First-principles data

Compound & Space group & Functional & Result \\
\hline
Cs2SnAs2S6 & P-3m1 & r2SCAN+rVV10 & S quadrupolar coupling constant C_Q (absolute value) 26.4 MHz; S NQR frequency ν_NQR (highest line) 15.1 MHz \\
Pt2MgO6 & P-31m, no. 162 & r2SCAN & O quadrupolar coupling constant C_Q (absolute value) 5.92 MHz; O NQR frequency ν_NQR (highest line) 1.69 MHz \\
PdCoLaGe2 & I-4m2, no. 119 & r2SCAN & Co quadrupolar coupling constant C_Q (absolute value) 10.4 MHz; Co NQR frequency ν_NQR (highest line) 2.24 MHz; main component V_zz of the EFG tensor at Pd 0.39 ×10²¹ V/m²; Pd quadrupolar asymmetry parameter η_Q 0.02; Pd quadrupolar coupling constant C_Q (absolute value) 6.25 MHz; Pd NQR frequency ν_NQR (highest line) 1.87 MHz \\
K2AsHF6 & P1, no. 1 & r2SCAN & H quadrupolar coupling constant C_Q (absolute value) 0.078 MHz; H NQR frequency ν_NQR (highest line) 0.060 MHz \\